Calculated properties

Formula & Symmetry & Case & Method & Remark & Result \\
\hline
bixbyite yttrium oxide & - & carbon dopant on an yttrium site, Wyckoff 24d, x = 0.28, y = 0, z = 0.25 & hybrid DFT (HSE06) & - & ZPL for capture of a valence-band hole (initial charge state -2) 5.18 eV; E_rel (h⁺ capture at q = -2) 1.46 eV; average phonon energy for hole capture in charge state -2 97 meV; lower bound on the Huang–Rhys factor S for hole capture in charge state -2 15.1; classical barrier for nonradiative hole capture in charge state -2 2.37 eV; photoluminescence peak energy for radiative recombination of a valence-band hole with the defect in charge state -2 3.72 eV \\
In2AlAs3 & I-4m2 & As on Al's site & r²SCAN+rVV10 with HSE06 band edges & - & zero-phonon line energy E_ZPL for capture of an electron by the defect with charge +1 0.60 eV; lattice reorganization energy λ (e⁻ capture, initial q = +1) 0.18 eV; mean phonon energy ħω for electron capture at q = +1 27 meV; lower limit on the Huang–Rhys factor for electron capture by a center of charge +1 6.6; classical electron capture barrier ΔEb (initial charge +1) 0.25 eV; emission peak energy for radiative electron capture in charge state +1 0.42 eV \\
Ac₃Si₂S₈I & C2/c & silicon on the sulfur site, 8f lattice site located at 0.22, 0.43, 0.41 & r²SCAN+rVV10 with HSE06 band edges & further charges may be stable & ZPL for capture of a valence-band hole (initial charge state -1) 2.15 eV; E_rel (h⁺ capture at q = -1) 0.92 eV; average phonon energy for hole capture in charge state -1 20 meV; classical barrier for nonradiative hole capture in charge state -1 0.41 eV; photoluminescence peak energy for radiative recombination of a valence-band hole with the defect in charge state -1 1.23 eV; spectral width of the emission at room temperature (h⁺ capture, initial q = -1) 0.53 eV \\
CaAu2O4 & I41/a & C on O's site & r²SCAN with HSE06 band edges & - & ZPL for capture of a valence-band hole (initial charge state -1) 2.62 eV; E_rel (h⁺ capture at q = -1) 0.38 eV; average phonon energy for hole capture in charge state -1 43 meV; lower bound on the Huang–Rhys factor S for hole capture in charge state -1 9.0; photoluminescence peak energy for radiative recombination of a valence-band hole with the defect in charge state -1 2.23 eV \\
indium aluminum arsenide InAl₃As₄ & P4̄3m & tin dopant on an indium site & r²SCAN with HSE06 band edges & - & ZPL for capture of a valence-band hole (initial charge state 0) 1.97 eV; E_rel (h⁺ capture at q = 0) 0.14 eV; average phonon energy for hole capture in charge state 0 29 meV; lower bound on the Huang–Rhys factor S for hole capture in charge state 0 4.7; classical barrier for nonradiative hole capture in charge state 0 6.21 eV; photoluminescence peak energy for radiative recombination of a valence-band hole with the defect in charge state 0 1.83 eV \\
Li₄CaB₂O₆ & Pnnm & fluorine dopant on an oxygen site, at (x, y, z) = (0.25, 0.86, 0), Wyckoff 4g & r²SCAN with HSE06 band edges & further charges may be stable & ZPL for capture of a valence-band hole (initial charge state -1) 4.77 eV; E_rel (h⁺ capture at q = -1) 2.58 eV; average phonon energy for hole capture in charge state -1 82 meV; lower bound on the Huang–Rhys factor S for hole capture in charge state -1 31.4; classical barrier for nonradiative hole capture in charge state -1 0.47 eV; photoluminescence peak energy for radiative recombination of a valence-band hole with the defect in charge state -1 2.20 eV \\
Be₂SeS & I4̄2d & beryllium monovacancy & r²SCAN with HSE06 band edges & further charges may be stable & zero-phonon line energy E_ZPL for capture of an electron by the defect with charge -1 1.92 eV; lattice reorganization energy λ (e⁻ capture, initial q = -1) 0.32 eV; mean phonon energy ħω for electron capture at q = -1 59 meV; lower limit on the Huang–Rhys factor for electron capture by a center of charge -1 5.4; classical electron capture barrier ΔEb (initial charge -1) 2.01 eV; emission peak energy for radiative electron capture in charge state -1 1.60 eV \\
MgSn(BO3)2 & R-3 & Mg vacancy & r²SCAN with HSE06 band edges & further charges may be stable & zero-phonon line energy E_ZPL for capture of an electron by the defect with charge -1 3.59 eV; lattice reorganization energy λ (e⁻ capture, initial q = -1) 1.29 eV; mean phonon energy ħω for electron capture at q = -1 93 meV; lower limit on the Huang–Rhys factor for electron capture by a center of charge -1 13.8; classical electron capture barrier ΔEb (initial charge -1) 1.03 eV; emission peak energy for radiative electron capture in charge state -1 2.31 eV \\
SrHfO3 & Pnma & Hf vacancy & r²SCAN with HSE06 band edges & further charges may be stable & zero-phonon line energy E_ZPL for capture of an electron by the defect with charge 0 3.94 eV; lattice reorganization energy λ (e⁻ capture, initial q = 0) 3.28 eV; mean phonon energy ħω for electron capture at q = 0 47 meV; lower limit on the Huang–Rhys factor for electron capture by a center of charge 0 70.0; classical electron capture barrier ΔEb (initial charge 0) 0.03 eV \\
NbSbO₄ & Pna2₁ & niobium monovacancy & r²SCAN with HSE06 band edges & further charges may be stable & zero-phonon line energy E_ZPL for capture of an electron by the defect with charge +3 2.32 eV; lattice reorganization energy λ (e⁻ capture, initial q = +3) 1.36 eV; emission peak energy for radiative electron capture in charge state +3 0.96 eV; PL band width W(300 K) for electron capture by the +3 state 0.69 eV \\
Sr₇ZrB₆O₁₈ & R3̄ & zirconium monovacancy & r²SCAN with HSE06 band edges & - & zero-phonon line energy E_ZPL for capture of an electron by the defect with charge -3 2.89 eV; lattice reorganization energy λ (e⁻ capture, initial q = -3) 1.44 eV; mean phonon energy ħω for electron capture at q = -3 76 meV; classical electron capture barrier ΔEb (initial charge -3) 0.37 eV; emission peak energy for radiative electron capture in charge state -3 1.45 eV; PL band width W(300 K) for electron capture by the -3 state 0.82 eV \\
strontium titanium oxide Sr₆TiO₈ & Fm3̄m & interstitial strontium & r²SCAN with HSE06 band edges & further charges may be stable & ZPL for capture of a valence-band hole (initial charge state +1) 3.39 eV; E_rel (h⁺ capture at q = +1) 1.18 eV; average phonon energy for hole capture in charge state +1 55 meV; lower bound on the Huang–Rhys factor S for hole capture in charge state +1 21.5; classical barrier for nonradiative hole capture in charge state +1 1.04 eV; photoluminescence peak energy for radiative recombination of a valence-band hole with the defect in charge state +1 2.21 eV \\